Calculated properties

r²SCAN run on Ir2Ni5Co2 (P-1) finished: Vzz(Co) = -2.27 ×10²¹ V/m², magnitude of the Co quadrupole coupling constant = 23.1 MHz, Co NQR frequency ν_NQR (highest line) = 4.88 MHz
r²SCAN run on ordered Hf0.25Zr0.75C (Pm-3m) finished: Fermi-level density of states g(EF) in the presence of SOC = 0.12 per eV per atom, E_coh (SOC) = 7.68 eV per atom
r²SCAN+rVV10 run on PdB2O4 (I-42d) finished: modulus of elasticity in shear = 119 GPa, Young's modulus (Y) = 300 GPa
r²SCAN run on NiPdAg2O4 (P2/m) finished: lowest optical-branch frequency at the BZ center (negative for an imaginary mode) = 29.31 cm⁻¹
HSE run on SrAgCsCl4 (P21/m) finished: calculated E_gap = 4.7 eV
r²SCAN+rVV10 with HSE06 band edges run on HfNCl on WS2 finished: conduction band discontinuity ΔEc (positive if higher in HfNCl) = -0.294 eV
r²SCAN run on Pd2TiIn (Fm-3m), (110) surface, ending in Pd2TiIn over Pd2TiIn finished: work function = 4.3 eV
GGA-PBEsol run on Sn2Ir2Mg (P-3m1) finished: atomic volume = 19 Å³ per atom
r²SCAN run on B2Te3S6 (R-3c) finished: ρ = 2.96 g/cm³, energy above the convex hull of competing phases = 135 meV atom⁻¹, E_coh = 3.47 eV per atom
r²SCAN shifted to the HSE06 gap run on HfAc3Rb3O8 (R-3m) finished: static refractive index n(0) = 1.81, high-frequency dielectric constant = 3.29, n at 589 nm = 1.85, Δn (long-wavelength limit) = 0.095, birefringence (λ = 589 nm) = 0.104, Abbe number Vd = 35
MACE-MPA-0 (machine-learned potential) run on Al3In3P2As4 (P3m1) finished: lowest optical-branch frequency at the BZ center (negative for an imaginary mode) = 31.67 cm⁻¹
r²SCAN run on Sn2Hf4CN (P-3m1) finished: atomic volume = 17 Å³ per atom
r²SCAN run on AlB3N4 (P-43m), pressurized to 4 GPa finished: lowest optical-branch frequency at the BZ center (negative for an imaginary mode) = 474.3 cm⁻¹, direction-averaged lattice contribution to the thermal conductivity at room temperature = 150.6 W/m-K, direction-averaged lattice contribution to the thermal conductivity at room temperature with every element isotopically pure = 159.8 W/m-K
r²SCAN run on PdRh2Ni (P4/mmm) finished: ρ = 11.4 g/cm³
r²SCAN run on IrScSrO6 (P312) finished: n(Sc 3d) per atom summed over filled states = 1.2, occupied Sc 3d band center relative to the Fermi level = -3.16 eV, n(Ir 5d) per atom summed over filled states = 5.8, occupied Ir 5d band center relative to the Fermi level = -5.81 eV, n(O 2p) per atom summed over filled states = 4.9, occupied O 2p band center relative to the Fermi level = -2.76 eV
r²SCAN run on ZrTi2Ni9 (R3m) finished: formation enthalpy = -0.4 eV per atom